According to LDA, ScZrW2MoC5 [Pm] has a total spin moment of 0.00 μB per formula unit. At the r²SCAN level, HfPb3O8 [P-42_1m] shows a total spin moment of 0.00 μB per formula unit. At the r2SCAN+U level, CaCuMnO4 [Pmc21] shows a total spin moment of 2.00 μB per formula unit. According to r²SCAN, Ca2AlTiO5 [Ima2] (remark: the magnetic order is undecided) has a total spin moment of 1.00 μB per formula unit. According to r²SCAN, CuNi3 [Imm2] has a total spin moment of 1.87 μB per formula unit. At the r²SCAN level, Ga3Ni8Fe [P4/mmm] shows a total spin moment of 5.21 μB per formula unit. At the r²SCAN level, Au2Ta2N [P-3m1] shows a total spin moment of 0.00 μB per formula unit. At the r2SCAN+rVV10 level, Rb2SeCl6 [Fm-3m] shows a total spin moment of 0.00 μB per formula unit. At the PBE level, BiCdO2Cl [P21/m] shows a total spin moment of 0.00 μB per formula unit. According to r2SCAN+rVV10, Y5Sb4S [I4/m] has a total spin moment of 0.00 μB per formula unit. At the optB86b-vdW level, SnBi4Te7 [P-3m1] shows a total spin moment of 0.00 μB per formula unit. According to r2SCAN+rVV10, CdLi2O2 [P-3m1] has a total spin moment of 0.00 μB per formula unit. At the r2SCAN+rVV10 level, BaAgP3O9 [P212121] shows a total spin moment of 0.00 μB per formula unit. At the HSE06 level, Na5CuO2(CO3) [Pmm2] shows a total spin moment of 0.00 μB per formula unit. According to PBE, PtNi [C2/m] has a total spin moment of 1.06 μB per formula unit. According to r2SCAN+U, VMnF4 [Cmmm] has a total spin moment of 2.00 μB per formula unit.